## CsRbLi4BiSb in Pmm2, #25, at 4 GPa
HSE06 results
lattice constant a: 4.635 Å
lattice parameter b: 7.105 Å
unit cell dimension c: 6.434 Å
calculated density: 4.521 g cm⁻³
mean distance to the closest neighbouring atom: 2.879 Å
smallest first-neighbour distance of rubidium: 3.376 Å

## YScN2 in R-3m
r2SCAN results
lattice constant a: 3.326 Å
unit cell dimension c: 16.29 Å
calculated density: 5.168 g cm⁻³
mean distance to the closest neighbouring atom: 2.330 Å
shortest interatomic distance: 2.307 Å